Calculated properties

- BaSrPd2 (space group Pmc21): r²SCAN formation energy per atom -0.57 eV atom⁻¹
- Al₂CoSi₂ (space group C2/m): MACE-MPA-0 (machine-learned potential) VRH shear modulus G 53.53 GPa, E_Hill 139.4 GPa, Poisson's ratio from the Hill-averaged bulk and shear moduli 0.302, speed of sound (longitudinal, polycrystalline) 6.847 km/s, polycrystalline shear wave velocity 3.648 km/s, θ_D from elastic constants 503.9 K
- Ga2NAs (space group R3m): LDA mean atomic volume 16.4 Å³ per atom
- SnAgYTe₃ (space group Cmcm): r2SCAN+rVV10 shifted to the HSE06 gap calculated absorption threshold measured from the band-gap energy 0.96 eV, photon energy hν at the 10 per micron onset of direct absorption 1.90 eV, optical absorption coefficient for vertical transitions at a wavelength of 589 nm 20 per μm, ideal solar cell efficiency for a 0.5 μm thick absorber with direct absorption only 9.0 %